DFT results

- Ba2YInTe5 (space group Cmc21): r2SCAN+rVV10 Pugh's ratio B/G 1.80, longitudinal sound velocity 3.17 km/s, S-wave velocity VS 1.79 km/s, vm 1.99 km/s, Debye temp. 179 K, glass limit of κ_lat 0.34 W/mK
- ordered In0.5Al0.5Sb (space group No. 160), +1.5% biaxial strain in the (0001) plane: DFT-LDA E_strain 4.626 meV atom⁻¹, mean in-plane normal stress in the tension-positive convention 1.534 GPa
- Zr3Mo2Co2Si2 (space group No. 166): r²SCAN formation energy -0.34 eV/atom
- V2O5 (vanadium pentoxide) (space group No. 43): r²SCAN (remark: elastically unstable) theoretical density 2.16 g/cm^3 [experimental value: V2O5 (Pmmn): density = 3.357 g/cm³]
- V5Te4 (space group No. 87), at 1.5 GPa: r²SCAN (remark: doubtful) net spin moment 0.95 μB per atom
- amorphous aluminum lanthanum zirconium hafnium oxynitride (La/(Al+La+Zr+Hf) = 0.28, Zr/(Al+La+Zr+Hf) = 0.19, Hf/(Al+La+Zr+Hf) = 0.06, N/(N+O) = 0.39): r2SCAN with HSE06's shift (remark: a learned potential made the glass) calculated Eg (Tauc) 3.647 eV, real part of the refractive index at 633 nm 2.160
- TlMnTeO6 (space group No. 149): r²SCAN unscreened plasma energy of the conduction electrons 1.75 eV, lowest principal unscreened plasma frequency 1.54 eV, lowest-energy plasmon 0.77 eV, onset of interband transitions 1.10 eV, photon-energy span of the clear window above the plasmon 0.34 eV, solar energy absorption of an opaque layer 78 %
- SbP4 (space group No. 12): r2SCAN+rVV10 theoretical density 3.68 g/cm^3, decomposition energy ΔEd (compound minus competing phases) 54 meV atom⁻¹, energy of cohesion 3.34 eV/atom, DOS at EF 0.19 per eV per atom